AlB2PAs2 (No. 44), +3.6% uniaxial strain along [010], other dimensions held by PBEsol => lowest zone-centre optic mode frequency (negative when imaginary) 143.9 cm-1
CaRuO4 (No. 88) by r²SCAN => lowest zone-centre optic mode frequency (negative when imaginary) 65.61 cm-1